Within optB86b-vdW, HP3-S2Si is found to have a unit cell volume (12 atoms) of 259.0 Å³ and a volume per atom of 21.58 Å³. tetragonal Cr5NbW4 (P4/mmm, #123) was studied in HSE06, where its unit cell volume (Z = 1) equals 137.0 Å³ and its volume per atom equals 13.70 Å³. Within r2SCAN+D4, orthorhombic BiBr5NbSe2 (F222, #22) is found to have a unit cell volume (Z = 8) of 2966 Å³. tetragonal N2NbTi (P4/nmm, #129) was studied in PET-MAD-S 1.6 (machine-learned potential), where its unit cell volume equals 81.46 Å³ and its number of atoms in the cell equals 8. orthorhombic CaO6PbTi2 (Amm2, #38) was studied in HSE06, where its unit cell volume (20 atoms) equals 257.4 Å³ and its volume per atom equals 12.87 Å³. Within PBEsol, tetragonal MnPd6Ta (P4/mmm, #123) is found to have a unit cell volume of 117.2 Å³ and a number of formula units Z of 1. Within r2SCAN, luzonite AlAs4Ga3 is found to have a unit cell volume of 182.3 Å³ and a number of atoms in the cell of 8. rhombohedral AgSn2Te4 (R-3m, #166) was studied in r2SCAN+rVV10, where its unit cell volume (hexagonal axes) equals 619.5 Å³ and its number of atoms in the cell equals 21.